Task: estimate the r2SCAN result for La₂Ir₃AuGa₄ in #115.
Answer: bulk modulus B 133 GPa

Task: estimate the r2SCAN result for Cr₃RhS₆ in #148.
Answer: bulk modulus B 82 GPa

Task: estimate the r2SCAN result for Sc₂Zr₃N₆ in #12.
Answer: bulk modulus B 192 GPa

Task: estimate the SevenNet-0 (machine-learned potential) result for Os₂MnCoSn₈ in #90 (2/2 SL).
Answer: bulk modulus B 78 GPa

Task: estimate the r2SCAN result for Hf₆FeAl₂ in #189.
Answer: bulk modulus B 117 GPa

Q: What does r2SCAN give for LiCu₂VS₄ in #111?
A: The bulk modulus B is 28 GPa.

Q: What does r2SCAN give for Cs₄AgPO₄ in #14?
A: The bulk modulus B is 18 GPa.

Q: What does r2SCAN give for NaFe₄P₁₂ in #204?
A: The bulk modulus B is 144 GPa.